First-principles data

HSE06 hybrid DFT predicts that Na2MnSnCl6 (R3) (on the lattice of Na2MnSnBr6) has a mean distance to the nearest neighbour of 2.652 Å and a mean distance from the Cl site to its 4 nearest neighbours of 2.946 Å.